r2SCAN gives monoclinic Sc₂Sr₂O₅ (space group #12) a density of 4.549 g/cm³, a mean distance to the nearest neighbour of 2.169 Å, a lattice constant a of 11.52 Å, a lattice constant b of 4.056 Å, a lattice constant c of 6.541 Å and a β of the conventional cell of 124.5 °. PBEsol predicts that tetragonal Ga₂AuAgSe₄ (space group #82) (+1.5% [100] uniaxial strain) has a volume of 24 Å³/atom. r2SCAN+U gives Sr2AlV11O22 (space group Amm2) an energy above hull of 15 meV/atom and a density of 4.87 g/cm³. r2SCAN+U predicts that monoclinic VKP₄O₁₂ (space group #12) has a volume of 15 Å³/atom. HSE06 predicts that the (110) surface of RbK2PdF5 (space group P4/mbm) (ending in half a plane of Rb2F2 over K, from the bulk band edges) has a surface ionization energy of 6.8 eV. PBEsol predicts that orthorhombic Zn₂MgS₃ (010) (space group #44) (slab thickness = 5.8 Å) has a surface ionization energy of 6.4 eV. r2SCAN with spin–orbit coupling gives positive charge carriers (holes) in orthorhombic SiO₂ (space group #72) a Seebeck coefficient at 300 K (doping 1e+18 per cm³) of 779 μV/K, a Seebeck coefficient at 300 K (doping 1e+19 per cm³) of 580 μV/K, a Seebeck coefficient at 300 K (doping 1e+20 per cm³) of 382 μV/K and a Seebeck coefficient at 300 K (doping 1e+21 per cm³) of 186 μV/K. r2SCAN gives tetragonal Al₂ZrHf₂ (space group #127) a plasma frequency of 4.42 eV, a rms Fermi velocity of 3.91 ×10⁵ m/s, a resistivity times mean free path of 10.7 ×10⁻¹⁶ Ω m², a lowest plasma frequency of 2.97 eV, a highest plasma frequency of 6.40 eV and a resistivity times mean free path along best axis of 5.66 ×10⁻¹⁶ Ω m². r2SCAN gives tetragonal ordered SrMg₁.₅Zn₀.₅Ge₂ (space group #115) an energy of formation of -0.4 eV/atom. r2SCAN predicts that orthorhombic CuSc₂B₆ (space group #55) has a field gradient Vzz (Cu) of -1.58 ×10²¹ V/m², a field gradient's asymmetry (Cu) of 0.76, a quadrupole coupling size (Cu) of 8.41 MHz and a highest NQR line (Cu) of 4.59 MHz. r2SCAN gives tetragonal SnMgSc₆ (space group #123) a shear modulus of 38.5 GPa, a Young's modulus of 95.3 GPa, a Poisson ratio of 0.24, a density of 3.63 g/cm³, a hydrostatic bulk modulus of 60.2 GPa and a universal anisotropy index of 0.50. r2SCAN gives a neutral Ni vacancy in Ni4Ge3Si (space group P21/m) (site 2e at 0.99 0.25 0.6, Ni-rich) a unrelaxed formation energy of 1.57 eV and a change of net moment of 0.0 μB. r2SCAN predicts that La3BiO3 (space group Pnnm) (no spin) has a volume of 22 Å³/atom. r2SCAN gives orthorhombic Ga₄PtRu₂ (space group #38) a density of 11.42 g/cm³, an energy above competing phases of 104 meV/atom, a cohesive energy of 4.63 eV/atom and a states at Fermi level of 0.24 per eV per atom. r2SCAN predicts that N on C's site next to interstitial F in 4H-SiC (space group P63mc) has a transition level above valence band (+2/0) of -0.03 eV. MGGAC predicts that monoclinic ordered MgSnP₀.₅As₁.₅ (space group #5) has a mean electron mass of 0.17 m_e. PBEsol+D3 predicts that a free-standing 2D crystal of TeSe₂ has an electron affinity of 5.3 eV. HSE06 predicts that triclinic FeSbO₂Cl (space group #1) has a computed band gap of 3.2 eV. HSE06 with spin–orbit coupling gives electron transport in tetragonal MgCu₂GeSe₄ (space group #121) a Seebeck coefficient at 900 K (doping 1e+18 per cm³) of -436 μV/K, a Seebeck coefficient at 900 K (doping 1e+19 per cm³) of -254 μV/K and a Seebeck coefficient at 900 K (doping 1e+20 per cm³) of -144 μV/K. r2SCAN predicts that Na2DyIO6 (space group P21/c) has an electron density of states mass of 0.91 m_e, an effective density of conduction states at 300 K of 2.2e+19 per cm³ and a distance to the next conduction band of 0.00 eV. r2SCAN+rVV10 gives monoclinic SnIn₃I₅ (space group #14) a field gradient Vzz (Sn) of -1.84 ×10²¹ V/m² and a field gradient's asymmetry (Sn) of 0.97. r2SCAN+U shifted to the HSE06 gap gives monoclinic TiSc₂MnO₆ (space group #14) an onset of direct absorption at 1 per μm of 3.04 eV, a computed onset above band gap of 0.04 eV, an onset of direct absorption at 10 per μm of 3.14 eV, a direct absorption at 589 nm of 0.00 per μm and an efficiency of an ideal solar cell 0.5 μm thick by direct absorption of 3.8 %. r2SCAN+rVV10 predicts that Na2Sr3Br8 (space group C2/m) has an electron mass (at 8° from c) of 0.35 m_e, an electron mass (along b) of 0.36 m_e and an electron mass (at 8° from the normal to the bc plane) of 0.40 m_e. PBEsol gives tetragonal Ru₂SrGeAs (100) (space group #107) (slab thickness = 4.2 Å) a work function of 4.0 eV. r2SCAN with spin–orbit coupling gives trigonal Pb₂BO₃Br (space group #150) a valence spin splitting of 69 meV, a conduction spin splitting of 130 meV and a conduction spin splitting coefficient α of 0.75 eV Å. r2SCAN+rVV10 gives orthorhombic ScSeS (space group #62) a density of 3.71 g/cm³, an energy above competing phases of 138 meV/atom and a cohesive energy of 4.96 eV/atom. PBEsol predicts that hexagonal Ga₃Pd₂Ca (space group #191) has a bulk modulus of 103 GPa. PBEsol with spin–orbit coupling gives MgZn2-type Tc₂Th an electron phonon coupling lambda of 0.66, a three lowest branches share of lambda of 23 %, a superconducting temperature of 2.3 K, a superconducting temperature anisotropic of 2.3 K, a superconducting temperature by McMillan's formula of 2.7 K and a superconducting temperature by Allen and Dynes formula of 2.7 K. Measurements on it find a superconducting temperature of 5.3 K (C-14). HSE06 predicts that monoclinic ZnB₂O₄ (space group #15) has a lowest optical phonon at the zone centre (negative if imaginary) of 125.0 cm⁻¹. r2SCAN predicts that orthorhombic Ga₆Cu₅ (space group #71) has a volume of 14 Å³/atom. r2SCAN+D3(BJ)-ATM gives orthorhombic ordered Cd₀.₅Hg₀.₅S (space group #26) a volume of 25 Å³/atom. r2SCAN with spin–orbit coupling predicts that electron transport in triclinic CdH₁₀C₈O₁₂ (space group #2) has a Seebeck coefficient at 900 K (doping 1e+18 per cm³) of -745 μV/K, a Seebeck coefficient at 900 K (doping 1e+19 per cm³) of -547 μV/K, a Seebeck coefficient at 900 K (doping 1e+20 per cm³) of -347 μV/K and a Seebeck coefficient at 900 K (doping 1e+21 per cm³) of -139 μV/K.